Simulation summary

Calculations on chalcopyrite CuBS2 with r2SCAN meta-GGA yield a compressive thermal stress along a per unit temperature rise in a fixed cell at 300 K of 3.4 MPa/K, a thermal pressure coefficient along the b axis at 300 K of 3.4 MPa/K and a thermal pressure coefficient along the c axis at 300 K of 2.4 MPa/K.

With r2SCAN meta-GGA, we obtain for Ti2GaC MAX phase a compressive thermal stress along a per unit temperature rise in a fixed cell at 300 K of 3.4 MPa/K, a thermal pressure coefficient along the b axis at 300 K of 3.4 MPa/K and a thermal pressure coefficient along the c axis at 300 K of 3.2 MPa/K.